First-principles data

Within r2SCAN+rVV10, Cu2NiWS5 in I-42m, tetragonal is found to have a magnetic moment of 0.00 μB/formula unit. TaFeNi2 in P4/mmm, tetragonal was studied in r²SCAN, where its net moment equals 0.91 μB per formula unit. Within r²SCAN, YMgFe in Cmcm, orthorhombic is found to have a magnetic moment per formula unit of 0.00 μB. Within r²SCAN, Pt5Ag10Sn in R-3m is found to have a total magnetic moment per formula unit of 0.00 μB.